DFT results

- RuSi2 in Fm-3m: r2SCAN+rVV10 volume of the unit cell (Z = 4) 179.0 Å³, volume per atom 14.92 Å³
- VBiO2F2 in C2/c: PBE+U volume of the unit cell (24 atoms) 351.1 Å³
- In3PSb2 in P3m1: r²SCAN unit cell volume 191.7 Å³, number of atoms in the cell 6
- Ti4Nb3Ga in P4/mmm: GGA-PBE unit-cell volume 136.1 Å³, number of atoms in the cell 8